Crystal, Space group, Theory, "Unit cell volume (hexagonal axes, Z = 3) [Å³]"
AlBAs2, R3m, DFT (LDA), 212.6